{"formula": "Sr2Ni3PdSn4", "sg": "P-4m2", "xc": "r²SCAN", "plasma frequency [eV]": 4.40, "rms Fermi velocity [×10⁵ m/s]": 5.48, "resistivity times mean free path [×10⁻¹⁶ Ω m²]": 14.3, "lowest plasma frequency [eV]": 3.22, "highest plasma frequency [eV]": 4.88, "resistivity times mean free path along best axis [×10⁻¹⁶ Ω m²]": 11.3}